Calculated properties

| Formula | Space group | Functional | Remark | ΔE_f [eV per atom] |
|---|---|---|---|---|
| LiBa3RhO6 | C2/c, monoclinic | r2SCAN | - | -2.2 |
| SrLaZnNbO6 | P1, triclinic | LDA | doubtful: it includes the strain energy of another functional's geometry | -3.1 |
| CuGe2SbTe4 | R3m | r2SCAN | - | 0.0 |
| Sc6C2O | C2/m, monoclinic | r2SCAN | - | -1.1 |